Formula  Space group  System  Theory  Remark  Cleavage energy [J/m2]
GaSe2  P-1  sheet, 2 layers  HSE06+D3  -  0.21
HfTeSe$_{4}$  C2/m  atomically thin sheet, 1-layer  PET-OMat-S+D3(BJ) (machine-learned potential)  -  0.37
Al2Se3  P3m1  sheet, 3 layers  r²SCAN+rVV10  -  0.51
PdSe6I2  P-1  sheet, 3 layers  HSE06+D3  -  0.24
CaThI$_{6}$  C2/m  atomically thin sheet, 2-layer  rVV10  -  0.27
Li2H6PtO6  P-3  sheet, 1 layer  LDA  -  1.44
GaSF  P3m1  sheet, 2 layers  r²SCAN+D3(BJ)  doubtful  0.78
TaSe2  R-3m  sheet, 2 layers  optB88-vdW  -  0.42
HfTiSe$_{4}$  C2/m  atomically thin sheet, 1-layer  r²SCAN+D3(BJ)  -  0.37
In$_{2}$Ga$_{2}$SSe$_{3}$  Pm  atomically thin sheet, 2-layer  HSE06+D3  -  0.19
MgMoF$_{6}$  C2/m  atomically thin sheet, 2-layer  CHGNet 0.3.0+D3(BJ) (machine-learned potential)  -  0.23
HfZrS2Se2  C2/m  sheet, 3 layers  PET-OMAD-S+D3(BJ) (machine-learned potential)  -  0.74
ZrSn2S4Se2  C2/m  sheet, 2 layers  rVV10  -  0.37
Ta5S8  C2/m  sheet, 2 layers  r²SCAN+D3(BJ)  -  0.55
NbCoTe2  P3m1  sheet, 3 layers  rVV10  -  0.55
SnGeS2Se2  Cm  sheet, 1 layer  r²SCAN+D3(BJ)  -  0.30
YbOBr  P4/nmm  sheet, 3 layers  optB86b-vdW  -  0.33
2H-WS$_{2}$  P6$_{3}$/mmc  atomically thin sheet, 1-layer  rev-vdW-DF2  -  0.37
FeCuO  P4/nmm  sheet, 2 layers  rVV10  not the ground state  0.88
CaS$_{2}$C$_{2}$O$_{6}$F$_{6}$  R-3  atomically thin sheet, 2-layer  HSE06+D3  -  0.09
beta-As2Te3  R-3m  sheet, 2 layers  rVV10  -  0.49
InGaSe$_{2}$  C2/m  atomically thin sheet, 2-layer  r²SCAN+D3(BJ)  -  0.25
AlCl3  R-3  sheet, 4 layers  r²SCAN+rVV10  -  0.21
ZrSe$_{2}$  R-3m  atomically thin sheet, 2-layer  r²SCAN+D3(BJ)  -  0.33